Calculated properties

formula  space group  method  result
PbS  P6₃mc, no. 186  r2SCAN+rVV10  conventional cell volume (Z = 2) 108.0 Å³
RbEuO2  R-3m  r2SCAN+rVV10  unit cell volume (hexagonal axes, Z = 3) 212.3 Å³
Ru2In3Pb  Fmmm  DFT (PBEsol)  cell volume V 510.7 Å³; number of atoms in the cell 24
Ta₃MnRu₄  Pmmm, no. 47  DFT (r2SCAN)  cell volume V 122.4 Å³; number of atoms in the cell 8
Ta₂NbTe₆  C2/m, no. 12  DFT (PBEsol)  cell volume V 459.2 Å³; number of formula units Z 2
Sr₃Lu₄O₉  R3, no. 146  mBEEF  volume of the conventional unit cell (hexagonal axes, Z = 3) 745.8 Å³
RbAlSb₂  P2₁, no. 4  r2SCAN+rVV10  cell volume V (8 atoms) 281.8 Å³
CsGa₃  I4̄m2, no. 119  DFT (r2SCAN)  unit cell volume (Z = 6) 624.7 Å³; volume per atom 26.03 Å³
Nb6CrGa2  P-62m  DFT (r2SCAN)  cell volume (9 atoms) 151.4 Å³
Ca₃ZrPd₄  P4/mmm, no. 123  DFT (PBEsol)  cell volume V (8 atoms) 163.1 Å³
KAgHfCl₆  P3̄1c, no. 163  r2SCAN+rVV10  unit cell volume (18 atoms) 514.1 Å³
LaSBr  P4/nmm, no. 129  PET-OMat-S+D3(BJ) (machine-learned potential)  volume of the conventional unit cell 151.6 Å³; number of atoms in the cell 6
Pb₂InNbO₆  P4/mmm, no. 123  DFT-LDA  volume of the conventional unit cell 132.5 Å³; number of atoms in the cell 10
alpha-PbO  P4/nmm, no. 129  HSE06+D3  unit cell volume 76.48 Å³; number of formula units Z 2; volume per atom 19.12 Å³
Na3MgBiSe  Cc  r2SCAN+rVV10  unit cell volume (24 atoms) 664.8 Å³
MgAgZn  I4mm, no. 107  DFT (r2SCAN)  unit-cell volume (6 atoms) 100.7 Å³